Calculated properties

crystal & space group & method & result \\
\hline
VMo$_{5}$Si$_{2}$ & P$\bar{4}$m2 & r2SCAN & unscreened Drude plasma energy 5.10 eV; smallest principal Drude plasma energy ħω_p 4.97 eV; ħω of the lowest plasmon 21.96 eV; solar energy absorption of an opaque layer 38 %; daylight transmittance of a 10 nm film 12 %; bandwidth of hyperbolic dispersion 0.00 eV \\
VNi3Pd2 & Cmmm & r2SCAN & unscreened Drude plasma energy 3.61 eV; smallest principal Drude plasma energy ħω_p 3.09 eV; localised surface plasmon Q factor (−ε$_{1}$/ε$_{2}$) for 633 nm light 0.47; solar energy absorption of an opaque layer 29 %; daylight transmittance of a 10 nm film 11 %; bandwidth of hyperbolic dispersion 0.00 eV \\
HfTaMoIr & F$\bar{4}$3m & r2SCAN & unscreened Drude plasma energy 3.14 eV; ħω of the lowest plasmon 15.10 eV; solar energy absorption of an opaque layer 43 %; daylight transmittance of a 10 nm film 16 %; mean interband ε″ (800–2500 nm) 31 \\
Ca$_{3}$Pd$_{8}$Zn & R3m & r2SCAN & unscreened Drude plasma energy 3.57 eV; smallest principal Drude plasma energy ħω_p 3.33 eV; ħω of the lowest plasmon 9.02 eV; localised surface plasmon Q factor (−ε$_{1}$/ε$_{2}$) for 633 nm light 0.43; solar energy absorption of an opaque layer 37 %; daylight transmittance of a 10 nm film 30 % \\
LaPt2GaAl & I-4m2 & r2SCAN & unscreened Drude plasma energy 5.69 eV; smallest principal Drude plasma energy ħω_p 3.83 eV; ħω of the lowest plasmon 13.54 eV; localised surface plasmon Q factor (−ε$_{1}$/ε$_{2}$) for 633 nm light 0.94; solar energy absorption of an opaque layer 35 %; daylight transmittance of a 10 nm film 44 % \\
BaPd$_{2}$GeSb & P4/nmm & r2SCAN & unscreened Drude plasma energy 4.60 eV; smallest principal Drude plasma energy ħω_p 3.30 eV; ħω of the lowest plasmon 12.06 eV; localised surface plasmon Q factor (−ε$_{1}$/ε$_{2}$) for 633 nm light 0.86; solar energy absorption of an opaque layer 39 %; daylight transmittance of a 10 nm film 55 % \\
Mg5HfAu6 & Immm & r2SCAN & unscreened Drude plasma energy 5.55 eV; smallest principal Drude plasma energy ħω_p 4.69 eV; ħω of the lowest plasmon 12.39 eV; localised surface plasmon Q factor (−ε$_{1}$/ε$_{2}$) for 633 nm light 1.3; solar energy absorption of an opaque layer 23 %; daylight transmittance of a 10 nm film 26 % \\
FeIr$_{5}$Al$_{6}$ & Cmmm & r2SCAN & unscreened Drude plasma energy 4.99 eV; smallest principal Drude plasma energy ħω_p 4.93 eV; ħω of the lowest plasmon 23.97 eV; solar energy absorption of an opaque layer 50 %; daylight transmittance of a 10 nm film 33 %; bandwidth of hyperbolic dispersion 0.00 eV \\
LaYIn2 & Fm-3m & r2SCAN & unscreened Drude plasma energy 3.65 eV; ħω of the lowest plasmon 10.27 eV; localised surface plasmon Q factor (−ε$_{1}$/ε$_{2}$) for 633 nm light 0.27; solar energy absorption of an opaque layer 39 %; daylight transmittance of a 10 nm film 21 %; mean interband ε″ (800–2500 nm) 34 \\
DyBe$_{13}$ & Fm$\bar{3}$c & r2SCAN & unscreened Drude plasma energy 4.23 eV; ħω of the lowest plasmon 17.68 eV; solar energy absorption of an opaque layer 46 %; daylight transmittance of a 10 nm film 28 %; mean interband ε″ (800–2500 nm) 19 \\
Ti$_{10}$PtSb$_{5}$ & I422 & r2SCAN & unscreened Drude plasma energy 1.94 eV; smallest principal Drude plasma energy ħω_p 1.30 eV; ħω of the lowest plasmon 17.77 eV; localised surface plasmon Q factor (−ε$_{1}$/ε$_{2}$) for 633 nm light 0.06; solar energy absorption of an opaque layer 46 %; daylight transmittance of a 10 nm film 36 % \\
ordered PdGa$_{0.5}$Al$_{0.5}$ & P2$_{1}$ & r2SCAN & unscreened Drude plasma energy 4.38 eV; smallest principal Drude plasma energy ħω_p 4.28 eV; ħω of the lowest plasmon 17.73 eV; solar energy absorption of an opaque layer 43 %; daylight transmittance of a 10 nm film 22 %; bandwidth of hyperbolic dispersion 0.00 eV \\
TaB3 & C2/m & r2SCAN & unscreened Drude plasma energy 5.65 eV; smallest principal Drude plasma energy ħω_p 5.18 eV; localised surface plasmon Q factor (−ε$_{1}$/ε$_{2}$) for 633 nm light 0.19; solar energy absorption of an opaque layer 38 %; daylight transmittance of a 10 nm film 25 %; bandwidth of hyperbolic dispersion 0.00 eV \\
Ta$_{2}$Ru$_{5}$Rh & Pbam & r2SCAN & unscreened Drude plasma energy 6.10 eV; smallest principal Drude plasma energy ħω_p 5.82 eV; ħω of the lowest plasmon 10.40 eV; localised surface plasmon Q factor (−ε$_{1}$/ε$_{2}$) for 633 nm light 0.07; solar energy absorption of an opaque layer 31 %; daylight transmittance of a 10 nm film 18 % \\
Sc6GeAs5 & C2/m & r2SCAN & unscreened Drude plasma energy 3.11 eV; smallest principal Drude plasma energy ħω_p 3.05 eV; ħω of the lowest plasmon 17.19 eV; solar energy absorption of an opaque layer 57 %; daylight transmittance of a 10 nm film 36 %; bandwidth of hyperbolic dispersion 0.00 eV \\
La$_{3}$TlC & Pm$\bar{3}$m & r2SCAN & unscreened Drude plasma energy 2.23 eV; ħω of the lowest plasmon 7.18 eV; solar energy absorption of an opaque layer 50 %; daylight transmittance of a 10 nm film 29 %; mean interband ε″ (800–2500 nm) 24 \\
molybdenum hemicarbide & Pnnm & r2SCAN & unscreened Drude plasma energy 6.05 eV; smallest principal Drude plasma energy ħω_p 5.32 eV; localised surface plasmon Q factor (−ε$_{1}$/ε$_{2}$) for 633 nm light 0.06; solar energy absorption of an opaque layer 37 %; daylight transmittance of a 10 nm film 19 %; mean interband ε″ (800–2500 nm) 40 \\
Zr$_{3}$Al$_{5}$ & Cmcm & r2SCAN & unscreened Drude plasma energy 2.97 eV; smallest principal Drude plasma energy ħω_p 2.66 eV; ħω of the lowest plasmon 16.11 eV; solar energy absorption of an opaque layer 46 %; daylight transmittance of a 10 nm film 24 %; bandwidth of hyperbolic dispersion 0.00 eV \\
CuAu$_{12}$Al$_{6}$ & R$\bar{3}$ & r2SCAN & unscreened Drude plasma energy 4.71 eV; smallest principal Drude plasma energy ħω_p 4.64 eV; localised surface plasmon Q factor (−ε$_{1}$/ε$_{2}$) for 633 nm light 0.77; solar energy absorption of an opaque layer 25 %; daylight transmittance of a 10 nm film 21 %; bandwidth of hyperbolic dispersion 0.00 eV \\
LaAg2SnSe4 & P2/m & r2SCAN+rVV10 & unscreened Drude plasma energy 3.04 eV; smallest principal Drude plasma energy ħω_p 2.53 eV; ħω of the lowest plasmon 14.24 eV; solar energy absorption of an opaque layer 67 %; daylight transmittance of a 10 nm film 56 %; bandwidth of hyperbolic dispersion 0.00 eV \\
ScZrAg$_{6}$ & C2/m & r2SCAN & unscreened Drude plasma energy 3.89 eV; smallest principal Drude plasma energy ħω_p 2.93 eV; ħω of the lowest plasmon 9.80 eV; localised surface plasmon Q factor (−ε$_{1}$/ε$_{2}$) for 633 nm light 0.17; solar energy absorption of an opaque layer 43 %; daylight transmittance of a 10 nm film 39 % \\
Mg2PdAg & P4/mmm & r2SCAN & unscreened Drude plasma energy 8.02 eV; ħω of the lowest plasmon 7.63 eV; localised surface plasmon Q factor (−ε$_{1}$/ε$_{2}$) for 633 nm light 3.0; solar energy absorption of an opaque layer 17 %; daylight transmittance of a 10 nm film 48 %; bandwidth of hyperbolic dispersion 0.00 eV \\
Hf$_{2}$Zn$_{3}$Ga & Fmmm & r2SCAN & unscreened Drude plasma energy 3.86 eV; smallest principal Drude plasma energy ħω_p 3.61 eV; ħω of the lowest plasmon 15.93 eV; solar energy absorption of an opaque layer 49 %; daylight transmittance of a 10 nm film 28 %; bandwidth of hyperbolic dispersion 0.00 eV \\
ScTaMn$_{4}$ & R3m & r2SCAN & unscreened Drude plasma energy 3.03 eV; smallest principal Drude plasma energy ħω_p 2.83 eV; ħω of the lowest plasmon 17.12 eV; solar energy absorption of an opaque layer 42 %; daylight transmittance of a 10 nm film 19 %; bandwidth of hyperbolic dispersion 0.00 eV \\
NaTeBr4 & Cccm & r2SCAN+rVV10 & unscreened Drude plasma energy 4.29 eV; smallest principal Drude plasma energy ħω_p 0.16 eV; ħω of the lowest plasmon 3.60 eV; photon-energy span of the clear window above the plasmon 0.00 eV; solar energy absorption of an opaque layer 47 % \\
Au7Zn2 & P-3m1 & r2SCAN & unscreened Drude plasma energy 8.18 eV; smallest principal Drude plasma energy ħω_p 7.37 eV; localised surface plasmon Q factor (−ε$_{1}$/ε$_{2}$) for 633 nm light 3.4; solar energy absorption of an opaque layer 18 %; daylight transmittance of a 10 nm film 50 %; bandwidth of hyperbolic dispersion 0.00 eV \\
Sc$_{3}$Pd$_{3}$Ge$_{2}$Si & P$\bar{6}$2m & r2SCAN & unscreened Drude plasma energy 3.76 eV; smallest principal Drude plasma energy ħω_p 3.05 eV; ħω of the lowest plasmon 16.19 eV; solar energy absorption of an opaque layer 50 %; daylight transmittance of a 10 nm film 32 %; bandwidth of hyperbolic dispersion 0.00 eV \\
CaAu2Bi & Amm2 & r2SCAN & unscreened Drude plasma energy 5.47 eV; smallest principal Drude plasma energy ħω_p 4.89 eV; ħω of the lowest plasmon 11.16 eV; localised surface plasmon Q factor (−ε$_{1}$/ε$_{2}$) for 633 nm light 0.34; solar energy absorption of an opaque layer 32 %; daylight transmittance of a 10 nm film 23 % \\
Cr$_{2}$Ni$_{9}$Sb & P4/mmm & r2SCAN & unscreened Drude plasma energy 2.65 eV; smallest principal Drude plasma energy ħω_p 2.08 eV; ħω of the lowest plasmon 14.75 eV; localised surface plasmon Q factor (−ε$_{1}$/ε$_{2}$) for 633 nm light 0.33; solar energy absorption of an opaque layer 35 %; daylight transmittance of a 10 nm film 17 % \\
Ta5Mo4Cr & P4/mmm & r2SCAN & unscreened Drude plasma energy 6.79 eV; smallest principal Drude plasma energy ħω_p 5.88 eV; ħω of the lowest plasmon 14.94 eV; localised surface plasmon Q factor (−ε$_{1}$/ε$_{2}$) for 633 nm light 0.08; solar energy absorption of an opaque layer 35 %; daylight transmittance of a 10 nm film 25 % \\
Mg$_{8}$IrPd$_{2}$ & Immm & r2SCAN & unscreened Drude plasma energy 5.20 eV; smallest principal Drude plasma energy ħω_p 4.09 eV; ħω of the lowest plasmon 11.99 eV; localised surface plasmon Q factor (−ε$_{1}$/ε$_{2}$) for 633 nm light 0.76; solar energy absorption of an opaque layer 31 %; daylight transmittance of a 10 nm film 32 % \\
Zr$_{3}$Au$_{2}$Al$_{4}$ & C2/m & r2SCAN & unscreened Drude plasma energy 3.28 eV; smallest principal Drude plasma energy ħω_p 2.70 eV; ħω of the lowest plasmon 15.31 eV; solar energy absorption of an opaque layer 47 %; daylight transmittance of a 10 nm film 26 %; bandwidth of hyperbolic dispersion 0.00 eV \\